[AM05] PbGe2C (space group R3m): unit cell volume (hexagonal axes) = 252.4 Å³, number of atoms in the cell = 12, volume per atom = 21.03 Å³
[r²SCAN] tetragonal Ba2Sr2As2O (space group I4/mmm): unit cell volume = 415.9 Å³, number of formula units Z = 2, volume per atom = 29.71 Å³
[r²SCAN] orthorhombic Fe5Rh3 (space group Cmmm): unit cell volume (Z = 2) = 208.5 Å³, volume per atom = 13.03 Å³
[PBE] trigonal BeMn2S2Se (space group P3m1) (remark: not the ground state): volume of the unit cell (Z = 1) = 122.4 Å³
[PET-OMAD-S (machine-learned potential)] orthorhombic NbMo5 (space group Cmmm): cell volume V = 187.8 Å³, number of atoms in the cell = 12
[PET-OMAD-S+D3(BJ) (machine-learned potential)] orthorhombic Na3AlAs2 (space group Ibam) (remark: doubtful: it relaxed to a cell whose proportions differ from the given one's by over 8%): unit-cell volume = 521.4 Å³, number of formula units Z = 4
[r²SCAN] monoclinic AlGaSSe2 (space group Cc): unit cell volume (Z = 4) = 550.1 Å³
[r²SCAN] monoclinic Pr2GaIrO6 (space group P2_1/c): cell volume V (20 atoms) = 243.4 Å³, volume per atom = 12.17 Å³
[r²SCAN] tetragonal Ta4AlP (space group P4/mcc): cell volume V = 194.9 Å³, number of formula units Z = 2
[HSE06] rhombohedral ScIr2Ga4 (space group R-3m): unit cell volume (hexagonal axes) = 336.6 Å³, number of atoms in the cell = 21
[r2SCAN+D3(BJ)] SrCuZn3 (space group Cmcm): unit cell volume (Z = 4) = 379.2 Å³, volume per atom = 18.96 Å³
[GFN1-xTB (tight binding)] rhombohedral Ge7Si3 (space group R3m): unit cell volume (hexagonal axes) = 708.5 Å³, number of formula units Z = 3